## sinoite (disilicon dinitride oxide), complex of antisite N on the O sublattice and antisite N on the O sublattice
HSE06 hybrid DFT results
pairing energy for Fermi level at the valence band maximum (energy cost of separating the pair): 2.13 eV
pairing energy for Fermi level in the middle of the gap (energy cost of separating the pair): -0.52 eV
pairing energy for Fermi level at the conduction band minimum (energy cost of separating the pair): -0.52 eV
pairing energy for neutral pair from neutral constituents (energy cost of separating the pair): 0.68 eV

## Hf2ZrC3 (P-3m1)
r2SCAN meta-GGA results
incompressibility: 240 GPa

## IrGa2Al6 (P-62m)
r2SCAN meta-GGA results
unscreened free-electron (Drude) plasma energy: 6.66 eV
minimum principal-axis bare plasma energy ħω_p,min: 5.27 eV
lowest plasmon frequency: 17.09 eV
solar absorptance of an opaque sample: 33 %
visible transmittance T_vis at a film thickness of 10 nm: 10 %
width of the hyperbolic frequency range: 0.00 eV

## thorium nitride iodide (P4/nmm), N self-interstitial
r2SCAN+rVV10 with HSE06 band edges results
ε(+/3+) − E_v: 0.99 eV
E_c − ε(+/3+): 2.73 eV
ε(0/+) − E_v: 1.32 eV
E_c − ε(0/+): 2.39 eV
ε(-/0) − E_v: 1.35 eV
E_c − ε(-/0): 2.37 eV

## Cs2AuBi (Cmcm), +3% biaxial strain in the (100) plane, other dimensions held
M11 results
computed E_g (direct): 4.812 eV

## AgCuIn2Se4 (I-4)
r2SCAN + spin-orbit coupling results
remark: The undoped crystal's own electrons and holes change the coefficient by 10 μV/K or more up to 10¹⁸ per cm³ at 300 K, up to 10¹⁹ at 600 K and up to 10²⁰ at 900 K, and the second set's often at heavier doping and lower temperature too. Those values, of which some even have their sign reversed, hang on the gap, and on giving electrons and holes the same relaxation time. r2SCAN usually makes a gap too narrow. HSE06 gives these bands a gap of 0.77 eV
intrinsic Seebeck coefficient at 300 K with DOS scattering: -135 μV K⁻¹
intrinsic Seebeck coefficient at 600 K with DOS scattering: -66 μV K⁻¹
intrinsic Seebeck coefficient at 900 K with DOS scattering: -49 μV K⁻¹

## YMgZn4 (P6/mmm)
r2SCAN meta-GGA results
real part ε_1 of the complex permittivity for 633 nm light: -3.4
imaginary part of the dielectric function at 633 nm: 10

## Sc3SbSe2 (C2/c)
r2SCAN meta-GGA results
bare plasma frequency ω_pl: 3.89 eV
rms band velocity at the Fermi level: 4.92 ×10⁵ m/s
ρ_0 × λ: 17.0 ×10⁻¹⁶ Ω m²
smallest intraband plasma frequency: 3.29 eV
maximum plasma frequency: 4.34 eV
ρλ product along the best axis: 14.2 ×10⁻¹⁶ Ω m²

## TaCoZn (Cmcm)
r2SCAN meta-GGA results
total DOS at the Fermi energy calculated with SOC: 0.58 per eV per atom
cohesive energy including spin-orbit coupling: 4.66 eV per atom

## C22H30FeO4 (P-1)
r2SCAN+rVV10 results
electron occupation of the 3d subshell per iron atom: 6.7
normalized first moment of the occupied Fe 3d projected density of states about the VBM: -0.59 eV
electron occupation of the 1s subshell per hydrogen atom: 0.7
normalized first moment of the occupied H 1s projected density of states about the VBM: -6.05 eV
electron occupation of the 2p subshell per carbon atom: 2.8
normalized first moment of the occupied C 2p projected density of states about the VBM: -5.59 eV

## CaB5O8(OH)·H2O (P21/c), Li-on-Ca substitution
DD-RSH-CAM results
remark: further charges may be stable
ε(-/0) − E_v: 2.94 eV
E_c − ε(-/0): 7.20 eV

## Ag2GeO3(010) [P212121]/Si2N2O(110) [Cmc21] interface
r2SCAN+rVV10 results
W_sep: 3.01 J/m^2
shortest film–substrate distance: 1.63 Å
dipole-induced potential shift at the interface: -0.45 eV